Calculated properties

Li-Nb-Co-Al compound LiNbCoAl (F4̄3m) by HSE06 → unit cell volume (16 atoms) 203.9 Å³, volume per atom 12.74 Å³